LaRuGe3 [I4mm] by DFT (r2SCAN) => Cv(50 K) 42.5 J/(mol K), Cv(100 K) 85.0 J/(mol K), Cv(200 K) 111.5 J/(mol K), Cv(298 K) 118.5 J/(mol K), Cv(600 K) 123.0 J/(mol K), Cv(1000 K) 124.0 J/(mol K)
Al2CO [P-4m2] by DFT (r2SCAN) => Cv(50 K) 2.8 J/(mol K), Cv(100 K) 16.0 J/(mol K), Cv(200 K) 46.4 J/(mol K), Cv(298 K) 65.6 J/(mol K), Cv(600 K) 88.4 J/(mol K), Cv(1000 K) 95.2 J/(mol K)